Simulation summary

- Mg3Al2N4 (C2/c): r2SCANh total spin moment per formula unit 0.00 μB
- CH2ClF (No. 4): rev-vdW-DF2 magnetic moment 0.00 μB/formula unit
- YCo2B2 (No. 139): r2SCAN+rVV10 magnetic moment 0.00 μB/formula unit
- Sc6Ni12Cu6Ga14Ge (Pmm2): DFT-r2SCAN total spin moment per formula unit 0.00 μB
- CdZnS4 (No. 81): DFT-r2SCAN net moment per formula unit 0.00 μB
- KSb (No. 14): r2SCAN+rVV10 total spin moment per formula unit 0.00 μB
- LiGaWTeO8 (No. 3): DFT-r2SCAN net magnetic moment 0.00 μB/formula unit
- Er5C2N2 (C2/m): DFT (LDA) (remark: 4f moments left out) total magnetic moment per formula unit 0.00 μB
- CeNiBN (No. 129): DFT-r2SCAN (remark: the magnetic order is undecided) net magnetisation 0.00 μB per formula unit
- Ge2NiF6 (No. 147): SCAN0 (remark: another spin order may be lower) net magnetic moment 2.00 μB per formula unit
- CaAu4Zn2 (No. 139): DFT-r2SCAN net magnetisation 0.00 μB per formula unit
- Ag2RhHfO5 (P21): DFT-r2SCAN (remark: the magnetic order is undecided) net moment per formula unit 0.25 μB